First-principles data

We ran r²SCAN+SOC on CoRuZr2 in No. 123 and found that its Co orbital moment for magnetization along the c axis is 0.049 μ_B, its Ru orbital moment for magnetization along the c axis is 0.004 μ_B, its Co orbital moment for magnetization along the a axis is 0.050 μ_B and its Ru orbital moment for magnetization along the a axis is 0.003 μ_B. We ran r²SCAN+SOC on AgMnF6 in I4/mmm and found that its Ag orbital moment for magnetization along the c axis is 0.212 μ_B, its Mn orbital moment for magnetization along the c axis is -0.018 μ_B, its orbital moment μ_L of Ag with magnetisation parallel to [1 −1 0] is 0.076 μ_B and its orbital moment μ_L of Mn with magnetisation parallel to [1 −1 0] is -0.020 μ_B. When CrF6In2Mg in No. 139 is calculated with r²SCAN+SOC, the Cr orbital moment for magnetization along the a axis is -0.030 μ_B. We ran r²SCAN+SOC on wolframite-type MnO4Re and found that its m_L(Mn) with the spin axis along [0.40 0.40 1] is -0.005 μ_B, its m_L(Re) with the spin axis along [0.40 0.40 1] is -0.118 μ_B, its m_L(Mn) with the spin axis along [−0.51 1 −0.33] is 0.003 μ_B and its m_L(Re) with the spin axis along [−0.51 1 −0.33] is -0.114 μ_B. We ran r²SCAN+SOC on S6Ti3V in No. 163 and found that its V orbital moment for magnetization along the c axis is -0.028 μ_B and its orbital moment μ_L of V with magnetisation parallel to [1 −1 0] is -0.022 μ_B. We ran r²SCAN+SOC on CoFeP in No. 62 and found that its Co orbital moment for magnetization along the c axis is -0.001 μ_B and its orbital magnetic moment of cobalt with spins along the b axis is -0.004 μ_B. When Al2FeHf3Zr3 in No. 189 is calculated with r²SCAN+SOC, the orbital magnetic moment of hafnium with spins along the b axis is -0.002 μ_B and the orbital magnetic moment of iron with spins along the b axis is 0.035 μ_B. When NbS4V in No. 35 is calculated with r²SCAN+SOC, the V orbital moment for magnetization along the a axis is -0.005 μ_B and the V orbital moment for magnetization along the c axis is -0.007 μ_B. We ran r²SCAN+SOC on Co2Ge2Th in No. 139 and found that its Co orbital moment for magnetization along the c axis is 0.050 μ_B and its Co orbital moment for magnetization along the a axis is 0.058 μ_B. When AlCo2Y2 in No. 71 is calculated with r²SCAN+SOC, the Y orbital moment for magnetization along the c axis is -0.001 μ_B and the Co orbital moment for magnetization along the c axis is 0.070 μ_B. We ran r²SCAN+SOC on NiPdCu2 in P4/mmm and found that its Cu orbital moment for magnetization along the c axis is -0.001 μ_B, its Ni orbital moment for magnetization along the a axis is 0.059 μ_B and its Cu orbital moment for magnetization along the a axis is 0.003 μ_B. When FeIrMnSi in No. 216 is calculated with r²SCAN+SOC, the orbital moment μ_L of Fe with magnetisation parallel to [1 −1 1] is -0.005 μ_B and the orbital moment μ_L of Fe with magnetisation parallel to [110] is -0.002 μ_B.